At the EAM (force field) level, silver in Im3̄m shows a volume of the unit cell of 35.34 Å³ and a number of atoms in the cell of 2. At the LDA level, silver gallium telluride in I4̄2d shows a cell volume V (Z = 4) of 459.0 Å³. At the PBE level, the W-Ag compound W₃Ag in P2/m shows a cell volume (Z = 1) of 65.80 Å³. According to CHGNet 0.3.0 (machine-learned potential), HP-Bi2O3 in P31c has a unit-cell volume (Z = 4) of 338.7 Å³. According to PBE, the scandium indium gallium nitride ScInGaN₃ in P3m1 has a unit-cell volume of 68.72 Å³ and a number of formula units Z of 1. According to r2SCAN, the indium gold oxide InAu₇O₄ in C2/m has a cell volume (Z = 2) of 445.8 Å³ and a volume per atom of 18.57 Å³. At the BLYP level, Nb2SnO6 in C2/m shows a unit cell volume (18 atoms) of 277.7 Å³. At the PET-OMat-S (machine-learned potential) level, Ca₂AsVO₆ in I4/m shows a cell volume V of 223.9 Å³ and a number of atoms in the cell of 20.